DFT results

| Formula | Space group | System | Theory | Remark | Result |
|---|---|---|---|---|---|
| zinc selenite (ZnSeO3) | Pnma | substitutional S impurity at the O site (S_O), 8d (0.19, 0.08, 0.37), at the defect's most favourable chemical potentials | r2SCAN with HSE06 band edges | further charges may be stable | ΔEf(q = +1) with the Fermi energy at the VBM 3.15 eV; ΔEf(q = 0) with the Fermi energy at the VBM 4.09 eV; ΔEf(q = -1) with the Fermi energy at the VBM 8.10 eV |
| CaTe2O5 | P2_1/c | substitutional La impurity at the Ca site (La_Ca), at the chemical potential limit most favorable to the defect | r2SCAN with HSE06 band edges | - | ΔEf(q = +1) with the Fermi energy at the VBM -2.31 eV; ΔEf(q = 0) with the Fermi energy at the VBM 1.17 eV; ΔEf(q = -1) with the Fermi energy at the VBM 4.91 eV |
| CaAlSiO4F | C2/c | Si-site vacancy (V_Si), at the chemical potential limit most favorable to the defect | r2SCAN with HSE06 band edges | - | ΔEf(q = -2) with the Fermi energy at the VBM 12.96 eV; ΔEf(q = -3) with the Fermi energy at the VBM 16.54 eV; ΔEf(q = -4) with the Fermi energy at the VBM 20.82 eV |
| calcium magnesium metasilicate (CaMgSi2O6) | C2/c | substitutional N impurity at the O site (N_O), Wyckoff site 8f, x = 0.15, y = 0.49, z = 0.43, optimal growth conditions for forming this defect | r2SCAN with HSE06 band edges | - | ΔEf(q = +1) with the Fermi energy at the VBM 0.74 eV; ΔEf(q = 0) with the Fermi energy at the VBM 2.12 eV; ΔEf(q = -1) with the Fermi energy at the VBM 4.98 eV |
| As2K4Zn | #166 | Zn-on-K antisite defect, 6c position, (x, y, z) = (0, 0, 0.38), growth chemical potentials minimizing the defect's E_form | r2SCAN+rVV10 with HSE06 band edges | further charges may be stable | ΔEf(q = -1) with the Fermi energy at the VBM 3.10 eV |
| CuAuSe4 | P21/m | Se vacancy, site 2e at 0.57 0.25 0.63, in the growth that favours it most | r2SCAN with HSE06 band edges | - | ΔEf(q = +1) with the Fermi energy at the VBM 1.58 eV; ΔEf(q = 0) with the Fermi energy at the VBM 1.32 eV; ΔEf(q = -1) with the Fermi energy at the VBM 1.99 eV; ΔEf(q = -2) with the Fermi energy at the VBM 3.02 eV |
| Cu2MoS4 | P-42m | Tm on Cu's site, in the growth that favours it most | r2SCAN+rVV10 with HSE06 band edges | further charges may be stable | ΔEf(q = +2) with the Fermi energy at the VBM 1.59 eV; ΔEf(q = +1) with the Fermi energy at the VBM 2.25 eV; ΔEf(q = 0) with the Fermi energy at the VBM 3.71 eV |
| stannite copper cadmium tin sulfide | - | Cu-site vacancy (V_Cu), at the chemical potential limit most favorable to the defect | r2SCAN with HSE06 band edges | - | ΔEf(q = 0) with the Fermi energy at the VBM 1.05 eV; ΔEf(q = -1) with the Fermi energy at the VBM 1.11 eV |
| silicon oxide phosphate (Si5O(PO4)6) | R-3 | substitutional As impurity at the Si site (As_Si), Wyckoff position 6c at (0, 0, 0.18), growth conditions giving the defect its lowest formation energy | r2SCAN with HSE06 band edges | - | ΔEf(q = +1) with the Fermi energy at the VBM -2.26 eV; ΔEf(q = 0) with the Fermi energy at the VBM 1.34 eV; ΔEf(q = -1) with the Fermi energy at the VBM 5.45 eV |
| lithium calcium germanate (Li2CaGeO4) | I-42m | Li-on-Ge antisite defect (Li_Ge), at the chemical potential limit most favorable to the defect | r2SCAN with HSE06 band edges | - | ΔEf(q = +3) with the Fermi energy at the VBM 1.18 eV; ΔEf(q = +2) with the Fermi energy at the VBM 1.60 eV; ΔEf(q = 0) with the Fermi energy at the VBM 4.46 eV; ΔEf(q = -1) with the Fermi energy at the VBM 6.50 eV; ΔEf(q = -2) with the Fermi energy at the VBM 8.86 eV; ΔEf(q = -3) with the Fermi energy at the VBM 12.57 eV |
| 1:2 ordered perovskite barium magnesium tantalate | - | Mg-on-Ba antisite defect (Mg_Ba), 1a site (0, 0, 0), most favorable growth conditions for the defect | r2SCAN with HSE06 band edges | - | ΔEf(q = +2) with the Fermi energy at the VBM 1.43 eV; ΔEf(q = 0) with the Fermi energy at the VBM 1.74 eV |
| Sb2S3 | P-1 | S vacancy, site 2i at 0.28 0.43 0.61, in the growth that favours it most | r2SCAN+rVV10 with HSE06 band edges | further charges may be stable; From another starting structure this defect rearranged the whole cell, so a lower form exists, its energies are upper limits, and its levels may be wrong | ΔEf(q = +2) with the Fermi energy at the VBM -0.34 eV; ΔEf(q = +1) with the Fermi energy at the VBM 0.25 eV; ΔEf(q = 0) with the Fermi energy at the VBM 0.68 eV; ΔEf(q = -1) with the Fermi energy at the VBM 2.93 eV; ΔEf(q = -2) with the Fermi energy at the VBM 5.21 eV |
| zinc-blende GeSi | - | substitutional La impurity at the Ge site (La_Ge), at the chemical potential limit most favorable to the defect | r2SCAN with HSE06 band edges | - | ΔEf(q = -1) with the Fermi energy at the VBM 4.98 eV; ΔEf(q = -2) with the Fermi energy at the VBM 6.51 eV |
| antimony thiophosphate (SbPS4) | P-1 | substitutional As impurity at the S site (As_S), 2i site at (0.2, 0.87, 0.75), under the growth conditions most favorable for the defect | r2SCAN+rVV10 with HSE06 band edges | - | ΔEf(q = +1) with the Fermi energy at the VBM 0.04 eV; ΔEf(q = 0) with the Fermi energy at the VBM 1.06 eV; ΔEf(q = -1) with the Fermi energy at the VBM 2.10 eV |
| calcium telluride (CaTe2) | Pa-3 | substitutional O impurity at the Te site (O_Te), at the chemical potential limit most favorable to the defect | r2SCAN+rVV10 with HSE06 band edges | - | ΔEf(q = 0) with the Fermi energy at the VBM 1.57 eV; ΔEf(q = -1) with the Fermi energy at the VBM 2.86 eV; ΔEf(q = -2) with the Fermi energy at the VBM 4.16 eV |
| Ca5Ge3O11 | P-1 | substitutional Pm impurity at the Ca site (Pm_Ca), 2i site at (0.29, 0.7, 0.0), under the growth conditions most favorable for the defect | r2SCAN with HSE06 band edges | - | ΔEf(q = +1) with the Fermi energy at the VBM -3.52 eV; ΔEf(q = -1) with the Fermi energy at the VBM 4.54 eV |
| rubidium silver selenide (RbAgSe4) | P2_12_12_1 | substitutional O impurity at the Se site (O_Se), 4a site (0.19, 0.86, 0.1), most favorable growth conditions for the defect | r2SCAN+rVV10 with HSE06 band edges | further charges may be stable | ΔEf(q = +2) with the Fermi energy at the VBM 1.12 eV; ΔEf(q = +1) with the Fermi energy at the VBM 1.27 eV; ΔEf(q = 0) with the Fermi energy at the VBM 1.20 eV |
| C54 RuAl2 | - | substitutional Ge impurity at the Al site (Ge_Al), at the chemical potential limit most favorable to the defect | r2SCAN with HSE06 band edges | - | ΔEf(q = +1) with the Fermi energy at the VBM 0.10 eV; ΔEf(q = 0) with the Fermi energy at the VBM 0.68 eV |
| Ti3W(PO4)6 | R3 | Ti-site vacancy (V_Ti), 3a site (0, 0, 0.22), most favorable growth conditions for the defect | r2SCAN with HSE06 band edges | further charges may be stable | ΔEf(q = -2) with the Fermi energy at the VBM 13.26 eV; ΔEf(q = -3) with the Fermi energy at the VBM 15.28 eV; ΔEf(q = -4) with the Fermi energy at the VBM 17.76 eV |
| B-tantala | - | substitutional P impurity at the O site (P_O), Wyckoff site 8f, x = 0.11, y = 0.45, z = 0.97, optimal growth conditions for forming this defect | r2SCAN with HSE06 band edges | further charges may be stable | ΔEf(q = +3) with the Fermi energy at the VBM -6.84 eV; ΔEf(q = +2) with the Fermi energy at the VBM -2.97 eV; ΔEf(q = -1) with the Fermi energy at the VBM 7.66 eV |
| lanthanum zinc oxide (La2Zn2O5) | Pnma | Zn-site vacancy (V_Zn), Wyckoff position 4c at (0.04, 0.25, 0.95), growth conditions giving the defect its lowest formation energy | r2SCAN with HSE06 band edges | - | ΔEf(q = 0) with the Fermi energy at the VBM 2.73 eV; ΔEf(q = -1) with the Fermi energy at the VBM 2.75 eV; ΔEf(q = -2) with the Fermi energy at the VBM 2.83 eV |
| double perovskite Sr2InTaO6 | - | substitutional Ni impurity at the Ta site (Ni_Ta), at the chemical potential limit most favorable to the defect | r2SCAN with HSE06 band edges | - | ΔEf(q = -4) with the Fermi energy at the VBM 15.43 eV |
| PtS2 | R-3m | P on S's site, in the growth that favours it most | r2SCAN+rVV10 with HSE06 band edges | - | ΔEf(q = 0) with the Fermi energy at the VBM 1.45 eV; ΔEf(q = -1) with the Fermi energy at the VBM 2.41 eV |
| Ba2LaTaO6 | C2/m | La on Ta's site, in the growth that favours it most | r2SCAN with HSE06 band edges | further charges may be stable | ΔEf(q = -1) with the Fermi energy at the VBM 4.31 eV; ΔEf(q = -2) with the Fermi energy at the VBM 5.66 eV |
| rock-salt strontium sulfide | - | Li interstitial (Li_i), at the chemical potential limit most favorable to the defect | r2SCAN+rVV10 with HSE06 band edges | - | ΔEf(q = +1) with the Fermi energy at the VBM -2.10 eV; ΔEf(q = 0) with the Fermi energy at the VBM 1.29 eV |
| calcite-type scandium borate | - | O self-interstitial (O_i), at the chemical potential limit most favorable to the defect | r2SCAN with HSE06 band edges | - | ΔEf(q = +1) with the Fermi energy at the VBM 2.52 eV; ΔEf(q = 0) with the Fermi energy at the VBM 3.63 eV; ΔEf(q = -1) with the Fermi energy at the VBM 6.36 eV; ΔEf(q = -2) with the Fermi energy at the VBM 8.71 eV |
| copper zinc silicon sulfide (Cu2ZnSiS4) | Pmn2_1 | Zn-on-Si antisite defect (Zn_Si), at the chemical potential limit most favorable to the defect | r2SCAN with HSE06 band edges | - | ΔEf(q = 0) with the Fermi energy at the VBM 2.58 eV; ΔEf(q = -1) with the Fermi energy at the VBM 2.76 eV; ΔEf(q = -2) with the Fermi energy at the VBM 3.36 eV |
| MgZn4O5 | P3m1 | interstitial H, in the growth that favours it most | r2SCAN with HSE06 band edges | - | ΔEf(q = +1) with the Fermi energy at the VBM -0.66 eV; ΔEf(q = 0) with the Fermi energy at the VBM 2.02 eV; ΔEf(q = -1) with the Fermi energy at the VBM 5.31 eV |
| diamond-cubic germanium | Fd-3m | Cu interstitial (Cu_i), at the chemical potential limit most favorable to the defect | r2SCAN with HSE06 band edges | - | ΔEf(q = +1) with the Fermi energy at the VBM 1.63 eV; ΔEf(q = 0) with the Fermi energy at the VBM 2.39 eV |
| rubidium selenide (Rb2Se2) | P-62m | substitutional O impurity at the Se site (O_Se), 2e site at (0, 0, 0.3), most favorable growth conditions for the defect | r2SCAN+rVV10 with HSE06 band edges | - | ΔEf(q = +1) with the Fermi energy at the VBM 0.56 eV; ΔEf(q = 0) with the Fermi energy at the VBM 1.17 eV; ΔEf(q = -1) with the Fermi energy at the VBM 3.23 eV; ΔEf(q = -2) with the Fermi energy at the VBM 4.83 eV |
| bismuth diselenide (BiSe2) | C2/m | Se-site vacancy (V_Se), 4i site at (0.39, 0, 0.93), under the growth conditions most favorable for the defect | r2SCAN+rVV10 with HSE06 band edges | - | ΔEf(q = 0) with the Fermi energy at the VBM 0.96 eV |
| sodium magnesium sulfide (Na6MgS4) | P6_3mc | H interstitial (H_i), at the chemical potential limit most favorable to the defect | r2SCAN with HSE06 band edges | further charges may be stable | ΔEf(q = +1) with the Fermi energy at the VBM -0.41 eV; ΔEf(q = -1) with the Fermi energy at the VBM 4.04 eV |